Simulation summary

orthorhombic InSc2B2 (Cmmm, orthorhombic) by DFT (r2SCAN) => mean Bader basin volume (Sc) 10.8 Å³, mean Bader basin volume (In) 26.3 Å³, mean Bader basin volume (B) 12.7 Å³
orthorhombic WO3 (P2_12_12_1, orthorhombic) by DFT (r2SCAN) (remark: signs depend on the cell's orientation) => Pockels coefficient (r63) 0.46 pm/V, Pockels coefficient (r41) -0.21 pm/V, Pockels coefficient (r52) 0.05 pm/V